lithium hexafluorostannate in P-31m by the RPA on formation and cohesion (on r2SCAN's orbitals) (remark: from white Sn) -> formation energy by the RPA -2.94 eV per atom